[r2SCAN+rVV10] Ir3Pt2P2 in P4/nmm: magnetic moment = 0.00 μB/formula unit
[DFT (r2SCAN)] CaPa2As4 in I-42d: magnetic moment = 0.00 μB/formula unit